Computed values

r2SCAN+rVV10 run on monoclinic P2S7 (P2_1/c), (110) facet, outermost layer S (out of PS), subsurface S, S, P (out of PS) and S finished: Δz of surface S (positive away from the slab center) = 0.01 Å
r2SCAN run on Aurivillius-phase W2Bi2O9 (Pbcn), (010) facet, outermost layer 2 O, subsurface 4 O finished: Δz of surface O (positive away from the slab center) = -0.02 Å
r2SCAN run on zircon-type VHoO4, (100) facet, outermost layer O, subsurface HoVO2 finished: Δz of surface O (positive away from the slab center) = -0.06 Å
r2SCAN run on Cr (Im-3m), (211) surface, ending in Cr over Cr finished: Δz of surface Cr (positive away from the slab center) = 0.02 Å